HISS run on GaMgTaZn [I4̄m2] finished: lowest q = 0 optical phonon frequency ν_opt (minus sign if imaginary) = 118.3 cm-1
r²SCAN run on half-Heusler HoPtSb finished: Eb (hydrogenic donor) = 1.7 meV, aB* of a hydrogen-like donor = 221.0 Å, static permittivity εs in the screened Coulomb potential of a point charge = 19.6
HISS run on C₇H₅P [Pc] finished: calculated Eg (direct) = 4.371 eV
r2SCAN+rVV10 run on C₄H₁₂AlN [P2₁/c] finished: EFG Vzz (N) = -6.91 ×10²¹ V/m², EFG asymmetry parameter η at the N site = 0.86, N quadrupolar coupling magnitude = 3.41 MHz, highest pure quadrupole resonance frequency of nitrogen = 3.29 MHz, EFG Vzz (Al) = -3.89 ×10²¹ V/m², EFG asymmetry parameter η at the Al site = 0.84